First-principles data

r²SCANh run on CdO32Si8Zn15 [P1] finished: unit cell volume = 699.4 Å³, number of formula units Z = 1
DFT-PBEsol run on Li2Se2Sr [I41/amd] finished: unit cell volume (20 atoms) = 494.3 Å³, volume per atom = 24.72 Å³